First-principles data

We ran r2SCAN on YAuBi (F-43m, no. 216) and found that its unit cell volume is 329.0 Å³ and its number of atoms in the cell is 12.
We ran r2SCAN on Rb<sub>3</sub>MoO<sub>4</sub>(OH) (C2, no. 5) and found that its unit cell volume (Z = 4) is 756.0 Å³.
We ran PET-OMat-S (machine-learned potential) on MgCu2In2S5 (Cm) and found that its unit cell volume (20 atoms) is 443.7 Å³ and its volume per atom is 22.19 Å³.
We ran r²SCANh on SrGeO3 (Pm-3m) and found that its unit cell volume (Z = 1) is 54.40 Å³.